DFT results

Within r2SCAN meta-GGA, Cu4P5Y2 in I4/mmm is found to have a nearest neighbours (Cu–P) of 2.33 Å, a nearest neighbours (P–P) of 2.66 Å and a nearest neighbours (Y–P) of 2.90 Å. Pt12AgIn3 in P4/mmm was studied in r2SCAN meta-GGA, where its nearest neighbours (Pt–Ag) equals 2.81 Å, its nearest neighbours (Pt–Pt) equals 2.81 Å and its nearest neighbours (Pt–In) equals 2.82 Å. Within r2SCAN meta-GGA, Al3Ba3Ga2 in P63/mmc is found to have a nearest neighbours (Ga–Al) of 2.69 Å and a nearest neighbours (Ba–Ga) of 3.42 Å. Within r2SCAN meta-GGA, GaLa2Pd6Si in Pmmn is found to have a nearest neighbours (Pd–Si) of 2.39 Å, a nearest neighbours (Pd–Ga) of 2.49 Å and a nearest neighbours (La–Pd) of 3.08 Å. C10H8I3InO2 in P-1 was studied in r²SCAN+rVV10, where its nearest neighbours (H–C) equals 1.08 Å, its nearest neighbours (C–O) equals 1.29 Å, its nearest neighbours (C–C) equals 1.34 Å, its nearest neighbours (In–C) equals 2.18 Å and its nearest neighbours (In–I) equals 2.71 Å. Within r²SCAN+U, Tl2AgPu3O12 in R-3m is found to have a nearest neighbours (Pu–O) of 1.80 Å, a nearest neighbours (Tl–O) of 2.71 Å and a nearest neighbours (Ag–O) of 2.82 Å. Ca2YbNbO6 in Pc was studied in r2SCAN meta-GGA, where its nearest neighbours (Nb–O) equals 1.96 Å, its nearest neighbours (Yb–O) equals 2.17 Å and its nearest neighbours (Ca–O) equals 2.24 Å. Within r2SCAN meta-GGA, AsCoFe in F-43m is found to have a nearest neighbours (Co–As) of 2.38 Å and a nearest neighbours (Fe–Co) of 2.38 Å. TlPdCl3 in Pm-3m was studied in r2SCAN meta-GGA, where its nearest neighbours (Pd–Cl) equals 2.47 Å and its nearest neighbours (Tl–Cl) equals 3.49 Å. Within r2SCAN meta-GGA, Sc3RuGaAl2Ge2 in Amm2 is found to have a nearest neighbours (Ru–Al) of 2.55 Å, a nearest neighbours (Al–Ge) of 2.60 Å, a nearest neighbours (Ru–Ga) of 2.60 Å and a nearest neighbours (Sc–Ru) of 2.76 Å. Within r2SCAN meta-GGA, IrNi2Ta in Cmcm is found to have a nearest neighbours (Ni–Ir) of 2.56 Å and a nearest neighbours (Ta–Ni) of 2.61 Å. Fe2O13Ru2Sr8 in C2/m was studied in r²SCAN+U, where its nearest neighbours (Fe–O) equals 1.85 Å, its nearest neighbours (Ru–O) equals 1.90 Å and its nearest neighbours (Sr–O) equals 2.47 Å. Within r²SCAN+rVV10, Eu3GaP3 in Cmce is found to have a nearest neighbours (Ga–P) of 2.40 Å, a nearest neighbours (Eu–Ga) of 2.95 Å and a nearest neighbours (Eu–P) of 2.95 Å. Within r2SCAN meta-GGA, MgNa2S4U in P2/m is found to have a nearest neighbours (Mg–S) of 2.65 Å, a nearest neighbours (U–S) of 2.66 Å and a nearest neighbours (Na–S) of 2.88 Å. BaZn2GaAl in I-4m2 was studied in r2SCAN meta-GGA, where its nearest neighbours (Zn–Al) equals 2.65 Å, its nearest neighbours (Zn–Ga) equals 2.65 Å and its nearest neighbours (Ba–Zn) equals 3.39 Å. Within r2SCAN meta-GGA, SrYIn in Pnma is found to have a nearest neighbours (Y–In) of 3.15 Å and a nearest neighbours (Sr–In) of 3.46 Å. AuNb3V8 in P3m1 was studied in r2SCAN meta-GGA, where its nearest neighbours (V–V) equals 2.46 Å, its nearest neighbours (Nb–V) equals 2.91 Å and its nearest neighbours (V–Au) equals 2.91 Å. Within r²SCAN+U, sillenite Bi25FeO40 in P23 is found to have a nearest neighbours (Fe–O) of 1.91 Å and a nearest neighbours (Bi–O) of 2.00 Å. Within r2SCAN meta-GGA, CNi2Ta4 in Fd-3m is found to have a nearest neighbours (Ta–C) of 2.16 Å and a nearest neighbours (Ta–Ni) of 2.49 Å. Within r2SCAN meta-GGA, B2Lu2Na2O10Te in P21/c is found to have a nearest neighbours (B–O) of 1.35 Å, a nearest neighbours (Te–O) of 1.90 Å, a nearest neighbours (Lu–O) of 2.15 Å and a nearest neighbours (Na–O) of 2.32 Å. Ba13In2 in P-1 was studied in r2SCAN meta-GGA, where its nearest neighbours (Ba–In) equals 3.59 Å. Within r2SCAN meta-GGA, Al4Cu3GaLa2 in P-4m2 is found to have a nearest neighbours (Cu–Al) of 2.46 Å, a nearest neighbours (Ga–Al) of 2.57 Å and a nearest neighbours (La–Al) of 3.25 Å. Within r2SCAN meta-GGA, ordered Hf0.75Ti0.25V2 in Cm is found to have a nearest neighbours (V–V) of 2.42 Å, a nearest neighbours (Ti–V) of 2.82 Å and a nearest neighbours (Hf–V) of 2.93 Å. CaScInGa in P4mm was studied in r2SCAN meta-GGA, where its nearest neighbours (Sc–Ga) equals 2.91 Å, its nearest neighbours (Sc–In) equals 3.09 Å and its nearest neighbours (Ca–Ga) equals 3.17 Å. SrLaSe2 in P4/mmm was studied in r²SCAN+rVV10, where its nearest neighbours (La–Se) equals 3.07 Å and its nearest neighbours (Sr–Se) equals 3.07 Å. BCsS4Zr in P21/m was studied in r2SCAN meta-GGA, where its nearest neighbours (B–S) equals 1.91 Å, its nearest neighbours (Zr–S) equals 2.53 Å and its nearest neighbours (Cs–S) equals 3.36 Å. Within r²SCAN+rVV10, AcAlBaSe4 in P21/m is found to have a nearest neighbours (Al–Se) of 2.36 Å, a nearest neighbours (Ac–Se) of 3.12 Å and a nearest neighbours (Ba–Se) of 3.25 Å. Br6RbScTi in C2/c was studied in r²SCAN+U+rVV10, where its nearest neighbours (Sc–Br) equals 2.65 Å, its nearest neighbours (Ti–Br) equals 2.70 Å and its nearest neighbours (Rb–Br) equals 3.36 Å. Within r2SCAN meta-GGA, FeHf2Nb in P4/mmm is found to have a nearest neighbours (Hf–Fe) of 2.72 Å and a nearest neighbours (Hf–Nb) of 3.02 Å. Tl4Tb3YS8 in R-3m was studied in r²SCAN+rVV10, where its nearest neighbours (Tb–S) equals 2.75 Å, its nearest neighbours (Y–S) equals 2.75 Å and its nearest neighbours (Tl–S) equals 3.21 Å. Ge2Ni3Sr in P63/mmc was studied in r2SCAN meta-GGA, where its nearest neighbours (Ni–Ge) equals 2.34 Å, its nearest neighbours (Ni–Ni) equals 2.53 Å and its nearest neighbours (Sr–Ge) equals 3.20 Å. Within r2SCAN meta-GGA, F7HfY in P21 is found to have a nearest neighbours (Hf–F) of 2.00 Å and a nearest neighbours (Y–F) of 2.17 Å.